We ran r²SCAN on tetragonal TiAl2 (P4/mmm) and found that its unit cell volume (12 atoms) is 188.5 Å³.
We ran r²SCAN on rhombohedral Sc3ZrC2 (R-3m) and found that its unit cell volume (hexagonal axes) is 630.0 Å³ and its number of atoms in the cell is 36.
When monoclinic Tl2Hg3S4 (C2) is calculated with optB88-vdW, the unit cell volume is 488.0 Å³, the number of formula units Z is 2 and the volume per atom is 27.11 Å³.
When γ-iron oxyhydroxide (Cmcm) is calculated with r2SCAN+U, the unit cell volume is 140.8 Å³ and the number of formula units Z is 4.